Calculated properties

cobalt rhodite (Fd-3m, no. 227) was studied in r2SCAN meta-GGA, where its calculated density equals 7.10 g/cc, its formation energy ΔE_cp relative to the most competing phases equals 10 meV per atom and its atomization energy per atom equals 4.84 eV/atom.
Nb2Fe21B6 (Fm-3m, no. 225) was studied in r2SCAN meta-GGA, where its formation energy equals -0.17 eV/atom.
Within r2SCAN meta-GGA, La8Mg2In (C2/m, no. 12) is found to have a V/N of 34.4 Å3/atom.
CoTi6N3 (P21/m, no. 11) was studied in r2SCAN meta-GGA, where its largest sphere-integrated spin magnetic moment equals 0.96 Bohr magnetons.
Within SCAN+rVV10, Tl2PtIBr5 (I4mm, no. 107) is found to have a theoretical band gap E_g of 0.95 eV.
Sr2CaMg (P4mm, no. 99) was studied in r2SCAN meta-GGA, where its ΔE_hull equals 38 meV per atom, its atomization energy per atom equals 1.86 eV/atom and its calculated density equals 2.28 g/cc.
SnV3O8 (P1, no. 1) was studied in HSE06 hybrid DFT, where its theoretical band gap E_g equals 2.24 eV.
SrVTeO6 (P312, no. 149) was studied in r²SCAN and HSE06, where its frequency of the strongest IR mode equals 336 cm-1, its band strength A of the most intense IR absorption equals 2604 km/mol, its total infrared absorption intensity equals 6808 km/mol and its ω_LO,max equals 729 cm-1.
CuPt4Se8 (F-43m) was studied in r2SCAN meta-GGA, where its interband contribution to ε_2 at 0.5 eV equals 4.8, its interband contribution to ε_2 at 0.75 eV equals 0.69, its interband contribution to ε_2 at 1 eV equals 4.4, its interband contribution to ε_2 at 1.25 eV equals 7.4, its interband contribution to ε_2 at 1.5 eV equals 12 and its interband contribution to ε_2 at 2 eV equals 13.
Sc6Ir5Ga (Immm, no. 71) was studied in r2SCAN meta-GGA, where its 4p orbital population per Ga atom (occupied states) equals 2.6 and its barycentre of the filled part of the Ga 4p band referenced to the Fermi energy equals -2.85 eV.
Y2Ni2O7 (Fd-3m) was studied in HSE06 hybrid DFT, where its theoretical E_g (direct) equals 1.82 eV and its theoretical band gap with SOC equals 1.82 eV.
Within r2SCAN meta-GGA, K2Mg(SeO3)2 (R-3m) is found to have an unsigned quadrupole coupling constant (QCC) of O of 8.41 MHz and an O NQR frequency ν_NQR (highest line) of 2.52 MHz.